First-principles data

## TiBe (space group Pm-3m)
PBEsol results
magnetic moment per formula unit: 0.00 μB

## TaMoCo3Cu (space group R3m)
PBEsol results
remark: another spin order may be lower
magnetic moment per formula unit: 0.62 μB

## Sc16HfCo24Ir7 (space group C2/m)
r²SCAN results
total spin moment: 0.00 μB per formula unit

## CuCoCr2Te6 (space group I41/amd)
r²SCAN+rVV10 results
total spin moment per formula unit: 0.00 μB

## BaMnNi2AlAs2 (space group I4/mmm)
r²SCAN results
net moment per formula unit: 0.00 μB

## L12 TaRh3
r²SCAN results
total spin moment per formula unit: 0.00 μB

## Ba7Bi3N2 (space group Cmmm)
r²SCAN+rVV10 results
total magnetization per formula unit: 0.00 μ_B

## CrFeSb4 (space group P2/m)
HSE06 results
remark: other calculations of this phase find no net moment
net moment: 4.32 μB/formula unit

## K16Na16PbO3(TeO3)15 (space group P3)
r²SCAN results
total magnetic moment: 0.00 μB per formula unit

## La2CrCu3P4 (space group P-4m2)
r²SCAN+SOC results
remark: another spin order may be lower
total magnetic moment: 4.58 μB per formula unit

## HfVSi2O7 (space group C2)
LDA+U results
remark: other calculations of this phase find no net moment
magnetic moment: 3.00 μB per formula unit

## TaVO5 (space group P212121)
r²SCAN+rVV10 results
net moment: 0.00 μB/formula unit

## Ba2TiRuO6 (space group P4/mmm)
PBEsol results
total magnetic moment per formula unit: 0.33 μB

## CaSb2Br2 (space group R-3m)
rev-vdW-DF2 results
magnetic moment: 0.00 μB per formula unit

## Ba2CeNbN4 (space group P4/nmm)
r²SCAN results
net moment per formula unit: 0.00 μB

## La3Ir2PtGa3 (space group P-62m)
r²SCAN results
total magnetization per formula unit: 0.00 μ_B

## Y3AuAl3 (space group C2/m)
r²SCAN results
net moment: 0.50 μB/formula unit

## Ru2MnGe (space group Fm-3m)
r²SCAN results
total spin moment: 0.00 μB/formula unit

## BaMnF6 (space group R-3m)
PBE results
net moment: 0.00 μB/formula unit

## RaTm2O4 (space group Cmcm)
r²SCAN results
remark: 4f moments left out
net moment: 0.00 μB/formula unit

## CaMn2As2 (space group P-3m1)
r²SCAN results
magnetic moment: 0.00 μB per formula unit

## Pd3Sb (space group Pmma)
r²SCAN results
total magnetic moment: 0.00 μB/formula unit

## Cu2AgSnP7 (space group P21/m)
r²SCAN results
total spin moment: 0.00 μB per formula unit

## LiCo3Ga4 (space group Pmmm)
r²SCAN results
magnetic moment per formula unit: 0.00 μB